Simulation summary

r2SCAN+U run on Na3Mg2NpO6 (C2/m, monoclinic) finished: average Bader charge of Na = 0.86 e, average Bader charge of Mg = 1.75 e, average Bader charge of Np = 2.58 e, average Bader charge of O = -1.44 e
DFT (r2SCAN) run on NiPd2Bi4 (C2/m, monoclinic) finished: C11 = 133 GPa, C12 = 53.8 GPa, C13 = 50.6 GPa, C22 = 115 GPa, C23 = 68.9 GPa, C33 = 107 GPa
DFT (r2SCAN) run on TiZn2Al5 (C2/m) finished: density of electronic states g(E) within roughly 0.2 eV on either side of the Fermi level = 0.305 states/eV per atom
DFT (r2SCAN) run on HfW2N (P4/nmm, tetragonal), in the unit cell of HfTa2N finished: C33 = 367.2 GPa, C44 = 100.4 GPa, νH = 0.272, polycrystalline longitudinal elastic wave velocity vl = 4.736 km/s, polycrystalline transverse sound velocity = 2.652 km/s, Debye temperature from elastic wave velocities = 355.5 K
r2SCAN+U run on CsCoVF6 (P-1) finished: NV (300 K) = 1.9e+21 cm^-3, VB1–VB2 splitting in the spin channel of the VBM = 0.02 eV, energy distance to the opposite-spin VBM = 0.00 eV
r2SCAN+rVV10 run on F-43m AlP(111)A on F-43m GaP(111)B, fit 3 (remark: not checked against measurements) finished: VBO (film relative to the substrate) = -0.60 eV, CBO (film relative to the substrate) = -0.49 eV [experiment: the interface of AlP with GaP (zincblende): valence band offset 0.55 eV (GaP's edge is the higher)]
optB86b-vdW run on HfV2SnS8 (P2/m, monoclinic) finished: magnetic moment = 0.1 μ_B/atom
DFT (r2SCAN) run on VRuCoIn (P4mm, tetragonal) finished: C12 = 116.5 GPa, C13 = 132.7 GPa, C33 = 239.4 GPa, C44 = 97.02 GPa, largest atomic spin magnetic moment = 1.378 μB, νH = 0.286
DFT (r2SCAN) run on SrGeS2 (Pmc21), at 600 K finished: upper cut-off frequency enclosing 50% of the integrated spectral thermal conductivity κ(ω) for 100 nm grains = 59 1/cm, upper cut-off frequency enclosing 90% of the integrated spectral thermal conductivity κ(ω) for 100 nm grains = 157 1/cm
r2SCAN+rVV10 run on TlHgAsS3 (Cmce, orthorhombic) finished: √⟨u²⟩ per Cartesian component for Tl at 298 K = 0.174 angstrom, √⟨u²⟩ per Cartesian component for Hg at 298 K = 0.175 angstrom, √⟨u²⟩ per Cartesian component for As at 298 K = 0.134 angstrom, √⟨u²⟩ per Cartesian component for S at 298 K = 0.140 angstrom
r2SCAN+rVV10 run on Fm-3m Mg2Si(110) on Pm-3m CsHgF3(100), fit 3 finished: work of interfacial separation = 3.34 J m⁻², minimum distance across the interface d_min = 1.83 angstrom
DFT (r2SCAN) run on SrAlSi2 (P-3m1, trigonal), neutral v_Sr, 32-atom cell, chemical potentials of the pure elements finished: E_f = 3.2 eV
DFT (r2SCAN) run on Sc4MgIr2Ga (R-3m) finished: absorption cross section per unit volume of a small sphere in water from 400 to 700 nm = 15 μm²/μm³, absorption cross section per unit volume of a small sphere in water from 700 to 1350 nm = 6.9 μm²/μm³
DFT (r2SCAN) run on LaNi2Au3 (Imm2, orthorhombic) finished: spectral extent of optical hyperbolicity = 0.00 eV, average interband ε₂ between 800 and 2500 nm = 47
r2SCAN + spin-orbit coupling run on AcZn2VN4 (I-42m, tetragonal) finished: spin-splitting energy ΔE (VB) = 0.00 meV, energy separation of the spin-split conduction bands = 0.00 meV
DFT (r2SCAN) run on RbY(SeO3)2 (Pnma) finished: C11 = 28.2 GPa, C12 = 22.7 GPa, C13 = 17.2 GPa, C22 = 115 GPa, C23 = 28.6 GPa, C33 = 29.6 GPa
r2SCAN + spin-orbit coupling run on SnSO4 (Pnma, orthorhombic) finished: spin-splitting energy ΔE (VB) = 0.00 meV, spin-splitting parameter α of the valence band = 0.00 eV Å, energy separation of the spin-split conduction bands = 0.00 meV, coefficient α of the linear-in-k spin splitting in the conduction band = 0.00 eV Å
r2SCAN+U run on AgCoO2 (P6_3/mmc, hexagonal) finished: phonon free energy Fph(50 K) = 72 meV per atom, phonon free energy Fph(100 K) = 71 meV per atom, phonon free energy Fph(200 K) = 63 meV per atom, phonon free energy Fph(298 K) = 48 meV per atom, phonon free energy Fph(600 K) = -33 meV per atom, phonon free energy Fph(1000 K) = -195 meV per atom
DFT (r2SCAN) run on Ru2ZrSi (Fm-3m), at 600 K finished: percentage ratio of third-order to harmonic forces under classical thermal sampling = 14, four-phonon percentage of the total scattering rate of heat-carrying phonons = 13, percentage of lattice thermal conductivity from wave-like tunnelling = 3
rev-vdW-DF2 run on HfRuCl6 (P-31m, trigonal) finished: computed Eg = 1.6 eV
r2SCAN with HSE06 band edges run on Li4SrP2 (R-3m, rhombohedral), vanadium dopant on a lithium site, Wyck. 6c, x/a = 0, y/b = 0, z/c = 0.14 finished: ZPL (e⁻ capture at q = +2) = 1.04 eV, E_rel (e⁻ capture at q = +2) = 0.40 eV, avg. phonon energy (e⁻ capture at q = +2) = 33 meV, HR factor S, lower limit (e⁻ capture, charge state +2) = 12.3, classical barrier for nonradiative electron capture in the +2 charge state = 0.25 eV, PL band maximum ħω_max for radiative capture of a CBM electron in charge state +2 = 0.63 eV
DFT (r2SCAN) run on EuNi2P2 (I4/mmm, tetragonal) finished: imaginary part of the interband dielectric function at 3 eV = 7.1, imaginary part of the interband dielectric function at 5 eV = 7.0
r2SCAN with HSE06 band edges run on Pt5Ga3 on a Si(111) substrate (remark: this method failed its lab check) finished: barrier height ΦBn = 0.79 eV, barrier height ΦBp = 0.33 eV
r2SCAN, against HSE06's band edges run on 9R perovskite BaSiO3, Li_i finished: defect donor level below the conduction band edge = 1.40 eV, acceptor energy level EA measured from the top of the valence band = 3.91 eV, depth of the defect's deepest level from the nearer band edge = 1.40 eV